First-principles data

Crystal; Space group; System; Functional; Result
4H-SiC; -; nearest-neighbor Ga_Si–F_C pair; HSE; "binding energy for (F_C–Ga_Si)[2+] from F_C[3+] + Ga_Si[-] (positive = bound) 2.32 eV; binding energy for (F_C–Ga_Si)[0] from F_C[+] + Ga_Si[-] (positive = bound) 1.34 eV"
ScPtZn₄; P6/mmm; -; r²SCAN; "real part ε1 of the complex permittivity for 633 nm light -8.6; absorptive part ε2 of the complex permittivity for 633 nm light 17"